Crystal & Symmetry & Functional & Remark & Result \\
\hline
MnAu4CuGa2 & P4/mmm & rMS-RPBEl & not the ground state & electronic DOS in a window of about ±0.2 eV centered on the Fermi energy 0.300 states/eV per atom; electron spin polarization in an energy window around E$_F$ -3.59 %; maximum site-projected spin moment 3.968 μB \\
SrAl$_4$Se$_7$ & Pmn2$_1$, No. 31 & r²SCAN+rVV10 & - & mean net atomic charge of Sr from Bader analysis 1.61 e; mean net atomic charge of Al from Bader analysis 2.23 e; mean net atomic charge of Se from Bader analysis -1.50 e \\